DFT results

Task: estimate the r2SCAN result for trimolybdenum silicide deposited on a-HfSiO₄ (remark: a learned potential made the glass).
Answer: work function of the parted electrode 4.058 eV and unrelaxed work of separation 1.142 J/m²

Q: What does r²SCAN+U give for CuCrF₅ (space group C2/m, #12)?
A: The volume is 12.9 Å³ per atom.

Task: estimate the DD-r²SCANH result for V₂W₂O₁₁ (space group R3̄m, #166).
Answer: computed band gap 1.97 eV

Task: estimate the r²SCAN+rVV10 result for the (001) facet of Ag₃BiTe₄ (space group C2/m, #12) (terminated by half a plane of AgBi, with Te beneath).
Answer: work function 4.63 eV

Task: estimate the r2SCAN result for Li₂Sr₃Si₂ (space group Pbcm, #57).
Answer: formation energy -0.39 eV per atom

Task: estimate the PBEsol+D3 result for BeCd₃TeS₃ (space group R3m, #160).
Answer: electron effective mass 0.17 electron masses

Task: estimate the r²SCAN shifted to the HSE06 gap result for orthorhombic LuGaO₃.
Answer: refractive index at long wavelengths 1.99, electronic permittivity 3.97, refractive index at 589 nm 2.02, birefringence at long wavelengths 0.032, birefringence at 589 nm 0.034 and Abbe number 53

Task: estimate the r2SCAN result for Sr₃P₄O₁₃ (space group P1̄, #2).
Answer: elastic constant (C45) 6.0 GPa, elastic constant (C46) -3.5 GPa and elastic constant (C56) 2.2 GPa

Task: estimate the r²SCAN+U shifted to the HSE06 gap result for Li₂TiVO₄ (space group P2/m, #10).
Answer: refractive index at long wavelengths 2.70, electronic permittivity 7.27, refractive index at 589 nm 3.05, birefringence at long wavelengths 1.180, birefringence at 589 nm 1.709 and onset of direct absorption at 1 per μm 1.26 eV

Task: estimate the r²SCAN+rVV10 result for BiSbS₃ (space group C2/m, #12) (remark: elastically unstable).
Answer: elastic constant (C11) 49.1 GPa, elastic constant (C12) 26.3 GPa, elastic constant (C13) 13.3 GPa, elastic constant (C22) 89.1 GPa, elastic constant (C23) 28.3 GPa and elastic constant (C33) 58.0 GPa

Q: What does r2SCAN give for ScMg₂Ag₆ (space group C2/c, #15)?
A: The mean Bader basin volume (Sc) is 11.5 Å³, the mean Bader basin volume (Mg) is 6.3 Å³ and the mean Bader basin volume (Ag) is 23.1 Å³.

Task: estimate the DD-RSH-CAM result for S vacancy in Dy2ZnS4 (space group Pnma) (site 8d at 0.17 0.52 0.25) (remark: further charges may be stable; 4f levels left out).
Answer: transition level above valence band (+2/0) 2.52 eV and transition level below conduction band (+2/0) 1.33 eV

Q: What does r2SCAN give for α-Ti₃AlC₂ (evaluated at temperature T = 600 K)?
A: The median speed (heat carriers along the best direction) is 2.7 km/s and the median lifetime (heat carriers along the best direction) is 5.7 ps.

Task: estimate the r²SCAN and r²SCAN+rVV10 result for CsI₃ (space group Pnma, #62).
Answer: highest polar longitudinal frequency 163 cm-1

Task: estimate the r2SCAN result for LiPdIn₂ (space group Fm3̄m, #225).
Answer: absorption of a small sphere in water (400 to 700 nm) 13 μm²/μm³ and absorption of a small sphere in water (700 to 1350 nm) 6.7 μm²/μm³

Task: estimate the r2SCAN result for Ti₃Rh₄Zn (space group R3̄m, #166).
Answer: interband ε2 (3 eV) 24 and interband ε2 (5 eV) 11

Q: What does r²SCAN+rVV10 give for a-Ta₂O₅-Al₂O₃-ZrO₂ (30.5 mol% ZrO₂ and 26.3 mol% Al₂O₃, balance Ta₂O₅) (remark: a learned potential made the glass)?
A: The harmonic heat capacity (100 K) is 0.144 J/(g K), the harmonic heat capacity (150 K) is 0.221 J/(g K), the harmonic heat capacity (200 K) is 0.282 J/(g K), the harmonic heat capacity (250 K) is 0.330 J/(g K), the harmonic heat capacity (300 K) is 0.367 J/(g K) and the harmonic heat capacity (400 K) is 0.416 J/(g K).

Task: estimate the r²SCAN+rVV10 with HSE06 band edges result for orthorhombic strontium hafnate (010) with a cubic magnesium stannide (111) overlayer.
Answer: valence offset (film less substrate) 4.93 eV and conduction offset (film less substrate) -0.771 eV

Task: estimate the HSE06 result for the (010) surface of LaCuTeS (space group P21/c) (ending in La over Te, from the bulk band edges).
Answer: surface electron affinity 2.41 eV

Q: What does r2SCAN give for ZrTiN₂ (space group R3̄m, #166)?
A: The highest phonon frequency is 557 cm-1, the mean phonon frequency is 355 cm-1, the Debye temperature of the mean phonon frequency is 680 K, the widest phonon gap is 180 cm-1, the zero point energy is 65.9 meV/atom and the isochoric specific heat at 298 K is 0.460 J/(g K).

Q: What does r2SCAN give for the (111) facet of perovskite-type PrRh₃B (terminated by half a plane of B, with PrRh₃ beneath)?
A: The work function is 4.14 eV.

Task: estimate the r²SCAN+rVV10 result for Cs2KGaCl6 (space group Fm-3m).
Answer: electron density of states mass 0.58 m_e, effective density of conduction states at 300 K 1.1e+19 per cm³, distance to the next conduction band 2.34 eV, hole mass 3.1 m_e, hole density of states mass 10 m_e and effective density of valence states at 300 K 8.4e+20 per cm³

Task: estimate the r2SCAN result for A15 V3Pd (space group Pm-3n).
Answer: density of states within about 0.4 eV of the Fermi level 1.260 states/eV per atom

Task: estimate the dielectric-dependent PBE0 result for the a-Pr₀.₈Be₀.₂O₀.₈₅N₀.₃₇–gallium nitride interface (remark: a learned potential made the glass; 4f levels left out).
Answer: computed insulator gap 3.216 eV

Q: What does r²SCAN with HSE06 band edges give for Sr_Ag in tetragonal AgGaS₂ (at the allowed chemical potentials that minimize its formation energy)?
A: The formation energy with Fermi level at valence band top (charge +1) is 0.22 eV, the formation energy with Fermi level at valence band top (charge 0) is 2.43 eV and the formation energy with Fermi level at valence band top (charge -1) is 5.46 eV.

Task: estimate the r²SCAN+U result for Rb₃AgNi₂F₉ (space group C2/m, #12).
Answer: field gradient Vzz (Ag) -19.1 ×10²¹ V/m², field gradient's asymmetry (Ag) 0.01, field gradient Vzz (Ni) -1.72 ×10²¹ V/m², field gradient's asymmetry (Ni) 0.01, quadrupole coupling size (Ni) 6.73 MHz and highest NQR line (Ni) 3.37 MHz

Q: What does r²SCAN+U give for brownmillerite-type Sr₂MnGaO₅?
A: The mean Bader basin volume (Sr) is 15.8 Å³, the mean Bader basin volume (Mn) is 8.1 Å³, the mean Bader basin volume (Ga) is 9.7 Å³ and the mean Bader basin volume (O) is 14.2 Å³.

Task: estimate the r²SCAN with spin–orbit coupling result for p-type carriers in YCd₄O(BO₃)₃ (space group Cm, #8).
Answer: highest power factor over relaxation time (300 K) 7.9 ×10¹⁰ W/(m K² s), highest power factor over relaxation time (600 K) 12 ×10¹⁰ W/(m K² s) and highest power factor over relaxation time (900 K) 14 ×10¹⁰ W/(m K² s)

Task: estimate the r2SCAN result for La2CoAg (space group Amm2).
Answer: nearest neighbours (Co–Ag) 2.96 Å, nearest neighbours (La–Co) 3.05 Å and nearest neighbours (La–Ag) 3.07 Å

Task: estimate the r²SCAN+U result for double perovskite Sr₂CoNbO₆ (space group Fm3̄m, #225).
Answer: electron Frohlich coupling 1.80, electron polaron binding 135 meV, hole Frohlich coupling 3.85 and hole polaron binding 297 meV

Task: estimate the OFR2 result for CrB-type YSi (space group Cmcm) (+1.6% uniaxial strain along [100], other dimensions held).
Answer: density of states within about 0.2 eV of the Fermi level 0.504 states/eV per atom, mean Fermi velocity 4.526 10⁵ m/s, energy relative to the unstrained cell 2.572 meV/atom and uniaxial stress, positive in tension 2.676 GPa

Task: estimate the G0W0 with spin-orbit coupling result for BaLa2Se4 (space group I-42d).
Answer: computed band gap 3.01 eV